| Compound | Symmetry | Case | Method | Sommerfeld coefficient γ [mJ/(mol K²)] |
|---|---|---|---|---|
| V<sub>2</sub>CSi | Pmn2<sub>1</sub>, no. 31 | - | PBEsol+DMFT | 5.924 |
| Pd<sub>8</sub>Sn | I4/mmm, no. 139 | - | PBEsol+DMFT | 19.215 |
| Hf<sub>4</sub>CoP (101) surface | P4/mcc, no. 124 | 4.0 Å film | PBEsol+DMFT | 12.900 |
| Hf2 Pt1 Se6 Te2 V1 | Pm, monoclinic | - | PBEsol+DMFT | 46.15 |
| Ba<sub>2</sub>TiNbO<sub>6</sub> | Fm-3m, no. 225 | at 6 GPa | PBEsol+DMFT | 8.23 |
| V2NiAl2B2 | Cmmm | - | PBEsol+DMFT | 13.265 |
| NiTaF<sub>6</sub> | I4/mmm, no. 139 | - | PBEsol+DMFT | 83.68 |
| WNiP | P-62m, no. 189 | -2.4% uniaxial strain along [0001] | PBEsol+DMFT | 5.901 |
| Fe<sub>2</sub>Co<sub>2</sub>Al<sub>3</sub>Si | P4/mmm, no. 123 | P4/mmm order with 25% unlike pairs | PBEsol+DMFT | 15.624 |
| LaRh<sub>2</sub>B<sub>2</sub>C | I4/mmm, no. 139 | - | PBEsol+DMFT | 4.680 |
| Hf<sub>3</sub>Mo<sub>2</sub>Se<sub>9</sub>Te | P3m1, no. 156 | - | PBEsol+DMFT | 5.79 |
| Ti2C | P-3m1 | - | PBEsol+DMFT | 4.935 |
| Co<sub>4</sub>Cu<sub>3</sub> | I4/mmm, no. 139 | -3% uniaxial strain along [100] | PBEsol+DMFT | 85.89 |
| Cr<sub>7</sub>Ga<sub>3</sub> | C2/m, no. 12 | +3% uniaxial strain along [010] | PBEsol+DMFT | 51.46 |
| Ti<sub>2</sub>TaVGe<sub>2</sub> | Immm, no. 71 | - | PBEsol+DMFT | 9.132 |
| Ti<sub>3</sub>InO | Pm-3m, no. 221 | - | PBEsol+DMFT | 33.845 |
| VAl12 | Im-3 | - | PBEsol+DMFT | 25.22 |
| FeAlSn | I4mm, no. 107 | - | PBEsol+DMFT | 31.08 |
| L12 TiIr3 | Pm-3m | (111) surface, 4.4 Å film | PBEsol+DMFT | 5.196 |
| TaRuAu | I4mm | (110) surface, 7.0 Å film | PBEsol+DMFT | 5.406 |
| κ-carbide Co<sub>3</sub>AlC | - | - | PBEsol+DMFT | 8.275 |
| Mn<sub>4</sub>CoGa | C2/m, no. 12 | - | PBEsol+DMFT | 68.76 |
| Ti<sub>2</sub>GaSb<sub>3</sub> | P-4m2, no. 115 | - | PBEsol+DMFT | 6.912 |
| La<sub>2</sub>NiZn | Amm2, no. 38 | - | PBEsol+DMFT | 10.196 |
| TaCo<sub>2</sub> | Fd-3m, no. 227 | -4.5% uniaxial strain along [111] | PBEsol+DMFT | 17.709 |
| WCo<sub>3</sub> (100) surface | Pmmn, no. 59 | 6.1 Å film | PBEsol+DMFT | 40.88 |
| Sm<sub>3</sub>CoSn | Pm-3m, no. 221 | on the lattice of La3CoSn | PBEsol+DMFT | 10.765 |
| Hf<sub>3</sub>Co<sub>4</sub>Zn | R-3m, no. 166 | - | PBEsol+DMFT | 39.240 |
| TaTi<sub>2</sub>O<sub>6</sub> (11-20) surface | P-31m, no. 162 | 5.0 Å film | PBEsol+DMFT | 33.003 |
| NbW<sub>2</sub> | Cmmm, no. 65 | - | PBEsol+DMFT | 3.030 |
| YMoSn | P4/nmm, no. 129 | - | PBEsol+DMFT | 7.395 |
| VRuCo2 | P4/mmm | - | PBEsol+DMFT | 14.876 |